First-principles data

C6H16F4N2Si (P21) | r2SCAN+rVV10 | K/μ: 2.08 | longitudinal elastic wave velocity (vl): 3.92 km s⁻¹ | transverse wave speed cT: 2.12 km s⁻¹ | average acoustic velocity: 2.37 km s⁻¹ | Debye temperature: 355 K | minimum lattice contribution to the thermal conductivity: 1.2 W m⁻¹ K⁻¹
CoFeCrO4 (Imma) | r2SCAN+U | K/μ: 2.67 | longitudinal elastic wave velocity (vl): 7.55 km s⁻¹ | transverse wave speed cT: 3.77 km s⁻¹ | average acoustic velocity: 4.23 km s⁻¹ | Debye temperature: 577 K | minimum lattice contribution to the thermal conductivity: 1.8 W m⁻¹ K⁻¹
CaAgZn (C2/m) | r2SCAN (remark: metallic, and in good metals electrons carry most of the heat) | K/μ: 3.02 | longitudinal elastic wave velocity (vl): 3.75 km s⁻¹ | transverse wave speed cT: 1.80 km s⁻¹ | average acoustic velocity: 2.02 km s⁻¹ | Debye temperature: 215 K | minimum lattice contribution to the thermal conductivity: 0.52 W m⁻¹ K⁻¹
HfIr4Zn2Sn (P4/mmm) | r2SCAN (remark: metallic, and in good metals electrons carry most of the heat) | K/μ: 3.01 | longitudinal elastic wave velocity (vl): 4.48 km s⁻¹ | transverse wave speed cT: 2.15 km s⁻¹ | average acoustic velocity: 2.42 km s⁻¹ | Debye temperature: 290 K | minimum lattice contribution to the thermal conductivity: 0.79 W m⁻¹ K⁻¹
tetragonal tungstic oxide (P4/nmm) | r2SCAN | K/μ: 1.69 | longitudinal elastic wave velocity (vl): 6.55 km s⁻¹ | transverse wave speed cT: 3.76 km s⁻¹ | average acoustic velocity: 4.18 km s⁻¹ | Debye temperature: 517 K | minimum lattice contribution to the thermal conductivity: 1.4 W m⁻¹ K⁻¹ [lab value: WO3 (phase not stated): Debye temperature = 380 K (1 to 55 K, calorimetric, heat capacity)]
Ti6Co5Rh (Immm) | r2SCAN (remark: metallic, and in good metals electrons carry most of the heat) | K/μ: 1.98 | longitudinal elastic wave velocity (vl): 6.36 km s⁻¹ | transverse wave speed cT: 3.49 km s⁻¹ | average acoustic velocity: 3.89 km s⁻¹ | Debye temperature: 485 K | minimum lattice contribution to the thermal conductivity: 1.3 W m⁻¹ K⁻¹
Sc2V3O8 (P-1) | r2SCAN+U | K/μ: 2.46 | longitudinal elastic wave velocity (vl): 8.18 km s⁻¹ | transverse wave speed cT: 4.20 km s⁻¹ | average acoustic velocity: 4.70 km s⁻¹ | Debye temperature: 631 K | minimum lattice contribution to the thermal conductivity: 1.9 W m⁻¹ K⁻¹
SrNi4O8 (R-3m) | r2SCAN+U | K/μ: 1.94 | longitudinal elastic wave velocity (vl): 6.19 km s⁻¹ | transverse wave speed cT: 3.42 km s⁻¹ | average acoustic velocity: 3.81 km s⁻¹ | Debye temperature: 485 K | minimum lattice contribution to the thermal conductivity: 1.3 W m⁻¹ K⁻¹